Computed values

LiAlSe2 (space group P-4m2, #115) / DFT (r2SCAN) / unit cell volume (Z = 1) 91.49 Å³
ordered Ba0.5Ca0.5Zr0.5Ti0.5O3 (space group F-43m, #216) / MACE-MPA-0 (machine-learned potential) / unit cell volume (40 atoms) 545.1 Å³
Y3W2SbO12 (space group Pc) / DFT (r2SCAN) / unit cell volume 457.9 Å³ / number of atoms in the cell 36
W2AlN (space group P63/mmc, #194) / DFT (r2SCAN) / unit cell volume 102.1 Å³ / number of atoms in the cell 8
Zn3In2Se6 (space group R3) / r2SCAN+rVV10 / unit cell volume (hexagonal axes) 833.6 Å³ / number of atoms in the cell 33
HoSnF7 (space group P21, #4) / r2SCAN0 / unit cell volume 261.4 Å³ / number of formula units Z 2
CaBeSbH (space group P3m1, #156) / AM05 / unit cell volume 67.14 Å³ / number of formula units Z 1
V3B4 (space group Immm, #71) / DFT (r2SCAN) / unit cell volume (Z = 2) 118.2 Å³
MnCoFe4O8 (space group F-43m) / PBE+U / unit cell volume (56 atoms) 629.4 Å³ / volume per atom 11.24 Å³
RuAl5 (space group P4/mmm, #123) / DFT (LDA) / unit cell volume (Z = 1) 90.41 Å³ / volume per atom 15.07 Å³
TlPbI2Br (space group Pmmm, #47) / DFT (PBEsol) / unit cell volume (5 atoms) 204.5 Å³ / volume per atom 40.90 Å³
Hf4NiPd7Zn4 (space group P-43m, #215) / DFT (r2SCAN) / unit cell volume (Z = 1) 252.0 Å³ / volume per atom 15.75 Å³
GdAl23GeSi5O48 (space group P1, #1) / DFT (r2SCAN) / unit cell volume 752.7 Å³ / number of formula units Z 1 / volume per atom 9.650 Å³
SnSO4 (space group Pnma, #62) / HSEsol / unit cell volume (Z = 4) 361.2 Å³ / volume per atom 15.05 Å³
Hf2PbN (space group P63/mmc, #194) / DFT (LDA) / unit cell volume (8 atoms) 131.7 Å³
Nb5MoC3B3 (space group P3m1) / DFT (r2SCAN) / unit cell volume (Z = 1) 138.7 Å³ / volume per atom 11.56 Å³
Na2FeRuO6 (space group P21/c, #14) / r2SCAN+U / unit cell volume 214.2 Å³ / number of atoms in the cell 20
BaBe2Sb2 (space group I4/mmm, #139) / DFT (PBEsol) / unit cell volume 235.0 Å³ / number of formula units Z 2
MgPbPAs (space group I212121, #24) / DFT (PBEsol) / unit cell volume 440.5 Å³ / number of atoms in the cell 16 / volume per atom 27.53 Å³
Y2TiN3 (space group Cmmm, #65) / hybrid DFT (HSE06) / unit cell volume (Z = 4) 308.2 Å³
BaLu2O2 (space group I4/mmm) / SevenNet-0 (machine-learned potential) / unit cell volume 240.2 Å³ / number of formula units Z 2 / volume per atom 24.02 Å³
NaSrNi2N2 (space group P4/mmm, #123) / DFT (r2SCAN) / unit cell volume 97.26 Å³ / number of formula units Z 1
YSc3As4 (space group Cmmm, #65) / DFT (PBEsol) / unit cell volume 333.7 Å³ / number of formula units Z 2
Ag3AuAl4 (space group I4mm, #107) / PET-OMAD-S (machine-learned potential) / unit cell volume 260.3 Å³ / number of formula units Z 2
Nb6WAl (space group Pm-3, #200) / r2SCAN+D3(BJ)+SOC / unit cell volume 138.0 Å³ / number of atoms in the cell 8 / volume per atom 17.25 Å³
ordered Ag2HgSnSe1.5S0.5Te2 (space group Cm, #8) / PET-OMAD-S (machine-learned potential) / unit cell volume (32 atoms) 946.3 Å³
SnMo2CGe2 (space group I-4m2, #119) / DFT (PBEsol) / unit cell volume 227.5 Å³ / number of formula units Z 2
RbLi2AsBr6 (space group R-3, #148) / DFT (PBEsol) / unit cell volume (hexagonal axes) 944.3 Å³ / number of atoms in the cell 30
Zn2SeO (space group P-4m2, #115) / DFT (r2SCAN) / unit cell volume (Z = 2) 131.1 Å³
Zr2InN (space group P63/mmc, #194) / hybrid DFT (HSE06) / unit cell volume 138.4 Å³ / number of formula units Z 2
CaTa2O6 (space group P-31m, #162) / PBE0 / unit cell volume 120.5 Å³ / number of atoms in the cell 9
WMoRu5Cu (space group Amm2, #38) / DFT (PBEsol) / unit cell volume (16 atoms) 217.6 Å³